diplatinum silicide (space group P31m), Nb_Pt (4-fold site), 1 out of 18 / PBEsol+DMFT / max. long-lived d moment (PM state): 0.232 Bohr magnetons / maximum instantaneous local moment of a d shell: 1.725 Bohr magnetons
CuNiSb2 (space group P-3m1), +2% biaxial strain parallel to (11-20) / PBEsol+DMFT / max. long-lived d moment (PM state): 0.049 Bohr magnetons / maximum instantaneous local moment of a d shell: 0.962 Bohr magnetons / quasiparticle mass renormalisation: 1.097
Co4NbRu5 (space group P4/mmm) / PBEsol+DMFT / max. long-lived d moment (PM state): 0.513 Bohr magnetons / maximum instantaneous local moment of a d shell: 1.710 Bohr magnetons / quasiparticle mass renormalisation: 1.543
AlFe7 (space group I4/mmm) / PBEsol+DMFT / max. long-lived d moment (PM state): 2.208 Bohr magnetons / maximum instantaneous local moment of a d shell: 2.537 Bohr magnetons
ZrTi2S (space group Cmcm) / PBEsol+DMFT / max. long-lived d moment (PM state): 0.168 Bohr magnetons / maximum instantaneous local moment of a d shell: 1.643 Bohr magnetons / quasiparticle mass renormalisation: 1.175
scandium sesquisulfide (space group Fddd), Ni_Sc (site 2 of 2), 1 out of 16 / PBEsol+DMFT / max. long-lived d moment (PM state): 0.993 Bohr magnetons / maximum instantaneous local moment of a d shell: 1.380 Bohr magnetons
MnNi3Co3Pt (space group P4mm) / PBEsol+DMFT / max. long-lived d moment (PM state): 3.434 Bohr magnetons / maximum instantaneous local moment of a d shell: 3.627 Bohr magnetons
HfMo5 (space group Cmmm) / PBEsol+DMFT / max. long-lived d moment (PM state): 0.088 Bohr magnetons / maximum instantaneous local moment of a d shell: 1.772 Bohr magnetons / quasiparticle mass renormalisation: 1.087
HfNb3P2 (space group I4mm) / PBEsol+DMFT / max. long-lived d moment (PM state): 0.115 Bohr magnetons / maximum instantaneous local moment of a d shell: 1.728 Bohr magnetons / quasiparticle mass renormalisation: 1.079
Mn2N3Sr (space group Cmcm), -0.75% biaxial strain parallel to (010) / PBEsol+DMFT / max. long-lived d moment (PM state): 0.522 Bohr magnetons / maximum instantaneous local moment of a d shell: 1.980 Bohr magnetons / quasiparticle mass renormalisation: 1.577
CoCu4Pt2 (space group Immm) / PBEsol+DMFT / max. long-lived d moment (PM state): 1.581 Bohr magnetons / maximum instantaneous local moment of a d shell: 1.835 Bohr magnetons
Fe2Ni3Pd3 (space group Pmmm) / PBEsol+DMFT / max. long-lived d moment (PM state): 2.793 Bohr magnetons / maximum instantaneous local moment of a d shell: 2.938 Bohr magnetons